We ran r2SCAN+rVV10 with HSE06 band edges on a Se vacancy (V_Se) in Cd₄TeSeS₂ in I4̄2m, No. 121 (remark: further charges may be stable) and found that its ZPL position for electron capture by a center of charge +1 is 1.01 eV, its Franck-Condon shift d<sub>FC</sub> for capture of an electron by a center of charge +1 is 0.68 eV, its average phonon energy for electron capture in charge state +1 is 15 meV, its lower-bound estimate of the Huang–Rhys parameter S for electron trapping in charge state +1 is 44.7 and its configuration-coordinate crossing-point barrier for electron capture by the +1 charge state is 0.04 eV.
We ran DD-RSH-CAM on a vacancy on the O sublattice (V<sub>O</sub>) in Lu<sub>4</sub>Ba<sub>3</sub>O<sub>9</sub> in R3, rhombohedral (at (0.0, 0.54, 0.58) on the 9b Wyckoff position) (remark: further charges may be stable) and found that its ZPL for capture of a valence-band hole (initial charge state +1) is 4.11 eV, its Franck–Condon shift for hole capture at charge +1 is 1.18 eV, its mean phonon energy E<sub>ph</sub> for capture of a hole by the +1 charge state is 39 meV, its lower limit on the Huang–Rhys factor for hole capture by a center of charge +1 is 30.3, its classical NMP hole-capture barrier (initial charge state +1) is 1.81 eV and its emission maximum assuming radiative hole capture by a center of charge +1 is 2.93 eV.
When Cl on O's site in BaNiO2 in Cmcm is calculated with r2SCAN with HSE06 band edges, the ZPL position for electron capture by a center of charge +1 is 1.39 eV, the Franck-Condon shift d<sub>FC</sub> for capture of an electron by a center of charge +1 is 0.79 eV, the average phonon energy for electron capture in charge state +1 is 51 meV, the lower-bound estimate of the Huang–Rhys parameter S for electron trapping in charge state +1 is 15.5, the configuration-coordinate crossing-point barrier for electron capture by the +1 charge state is 0.12 eV and the emission maximum assuming radiative electron capture by a center of charge +1 is 0.60 eV.
We ran r2SCAN+rVV10 with HSE06 band edges on a vacancy on the Al sublattice (V<sub>Al</sub>) in AlYSr<sub>2</sub>Te<sub>5</sub> in Cmc2<sub>1</sub>, orthorhombic and found that its ZPL for capture of a valence-band hole (initial charge state 0) is 0.89 eV and its Franck–Condon shift for hole capture at charge 0 is 0.69 eV.
When interstitial P in MgGeP2 in I-42d is calculated with r2SCAN with HSE06 band edges, the ZPL for capture of a valence-band hole (initial charge state -1) is 1.13 eV, the Franck–Condon shift for hole capture at charge -1 is 0.25 eV, the mean phonon energy E<sub>ph</sub> for capture of a hole by the -1 charge state is 30 meV, the lower limit on the Huang–Rhys factor for hole capture by a center of charge -1 is 8.2, the classical NMP hole-capture barrier (initial charge state -1) is 0.77 eV and the emission maximum assuming radiative hole capture by a center of charge -1 is 0.88 eV.
We ran r2SCAN with HSE06 band edges on a vanadium atom occupying a Sc lattice site in Sc<sub>2</sub>BaSi<sub>3</sub>O<sub>10</sub> in P2<sub>1</sub>/m, monoclinic (remark: further charges may be stable) and found that its ZPL position for electron capture by a center of charge +1 is 4.38 eV, its Franck-Condon shift d<sub>FC</sub> for capture of an electron by a center of charge +1 is 1.05 eV, its average phonon energy for electron capture in charge state +1 is 91 meV, its lower-bound estimate of the Huang–Rhys parameter S for electron trapping in charge state +1 is 11.6, its configuration-coordinate crossing-point barrier for electron capture by the +1 charge state is 2.64 eV and its emission maximum assuming radiative electron capture by a center of charge +1 is 3.33 eV.
When Li on Ca's site in SrCaSe2 in P4/nmm is calculated with r2SCAN+rVV10 with HSE06 band edges (remark: further charges may be stable), the ZPL position for electron capture by a center of charge 0 is 2.51 eV, the Franck-Condon shift d<sub>FC</sub> for capture of an electron by a center of charge 0 is 0.48 eV, the average phonon energy for electron capture in charge state 0 is 24 meV, the lower-bound estimate of the Huang–Rhys parameter S for electron trapping in charge state 0 is 20.4, the configuration-coordinate crossing-point barrier for electron capture by the 0 charge state is 2.11 eV and the emission maximum assuming radiative electron capture by a center of charge 0 is 2.02 eV.
We ran r2SCAN with HSE06 band edges on a vacancy on the N sublattice (V<sub>N</sub>) in β-TaON (remark: further charges may be stable) and found that its ZPL for capture of a valence-band hole (initial charge state +1) is 1.71 eV, its Franck–Condon shift for hole capture at charge +1 is 0.55 eV, its mean phonon energy E<sub>ph</sub> for capture of a hole by the +1 charge state is 55 meV, its lower limit on the Huang–Rhys factor for hole capture by a center of charge +1 is 10.0, its classical NMP hole-capture barrier (initial charge state +1) is 0.60 eV and its emission maximum assuming radiative hole capture by a center of charge +1 is 1.16 eV.